Calculated properties

Cu2MoO5 in C2/m by HSE → net magnetic moment 0.00 μB per formula unit
Ba$_2$SrMnReO$_8$ in R3m by optB88-vdW (remark: another spin order may be lower) → net magnetic moment 4.00 μB/formula unit
Nb$_3$S$_4$ in P6$_3$/m by r²SCAN → magnetic moment 0.00 μB/formula unit
NaCaSb in P$\bar{6}$2m by r²SCAN+rVV10 → magnetic moment 0.00 μB/formula unit
Mg$_5$Cd$_6$ in Cmmm by r²SCAN → magnetic moment per formula unit 0.00 μB
RbNa(NO$_3$)$_2$ in Cm by r²SCAN → net moment per formula unit 0.00 μB
TlSeH in Pbcm by r²SCAN → total magnetic moment 0.00 μB per formula unit
Mn$_2$FeIr$_2$CoAl$_2$ in P$\bar{4}$m2 by LDA (VWN) (remark: another spin order may be lower) → net moment per formula unit 7.04 μB
LiLu$_2$Al$_3$C$_4$ in Pm by r²SCAN+rVV10 → net magnetic moment 0.00 μB per formula unit
TiFe$_3$Al$_2$ in P4/mmm by GGA-PBEsol (remark: another spin order may be lower) → total spin moment 1.30 μB/formula unit
D022 vanadium trialuminide by vdW-DF3-opt2 → magnetic moment 0.00 μB per formula unit
ZnBe$_4$Te$_5$ in I$\bar{4}$m2 by HSE → net magnetic moment 0.00 μB per formula unit
CrVO$_3$ in P$\bar{1}$ by r²SCAN+U → magnetic moment per formula unit 0.00 μB
LuSCl in P6$_3$mc by r²SCAN+rVV10 → total magnetic moment 0.00 μB per formula unit
Y5Fe2Zn in I4/mcm by r²SCAN → magnetic moment 0.00 μB/formula unit
Rb2MnPdCl6 in P4/mmm by r²SCAN+U → total magnetic moment 0.00 μB/formula unit
Cu$_2$AgNi$_3$O$_6$ in C2/m by GGA-PBEsol (remark: doubtful: it relaxed to a cell whose proportions differ from the given one's by over 8%; another spin order may be lower) → total magnetic moment per formula unit 2.80 μB
vacancy-ordered double perovskite cesium hexachlorotellurate(IV) in Fm$\bar{3}$m by r²SCAN+rVV10 → net magnetic moment 0.00 μB per formula unit
Li$_2$MgGeSe$_4$ in I$\bar{4}$2m by HSEsol → total magnetic moment 0.00 μB per formula unit
Hg3ZnTe4 in P-43m by HSE06+D3 → magnetic moment per formula unit 0.00 μB
CrB-type scandium monosilicide in Cmcm by r²SCAN → magnetic moment per formula unit 0.00 μB
V$_2$MoRu in Fm$\bar{3}$m by r²SCAN → net moment 0.00 μB/formula unit
Nb$_2$Mn$_3$Pt in P6$_3$/mmc by r²SCAN → magnetic moment per formula unit 0.00 μB
Ca$_2$VI$_6$ in P$\bar{3}$1m by vdW-DF2 (remark: another spin order may be lower) → magnetic moment 3.00 μB/formula unit
V$_2$CoNi$_3$Sn$_2$ in Pn$\bar{3}$m by AM05 (remark: another spin order may be lower) → magnetic moment 1.73 μB per formula unit
B$_6$P (boron subphosphide) in R$\bar{3}$m by r²SCAN → magnetic moment 0.00 μB/formula unit
ZrFe$_5$O$_3$ in P31m by r²SCAN (remark: another spin order may be lower) → total spin moment 15.25 μB/formula unit
La$_2$CoCuO$_6$ in R$\bar{3}$ by HSE → net magnetic moment 2.0 μB/formula unit
Co4Sn7Ge in Amm2 by r²SCAN → magnetic moment 0.00 μB/formula unit
Th$_2$Ru$_3$Ir$_3$B$_4$ in Imm2 by BEEF-vdW → total spin moment 0.00 μB/formula unit
Ba$_4$Al$_6$O$_{13}$ in I$\bar{4}$3m by r²SCAN → magnetic moment 0.00 μB/formula unit
WCu$_5$ in R32 by HSE (remark: another spin order may be lower) → magnetic moment 1.53 μB per formula unit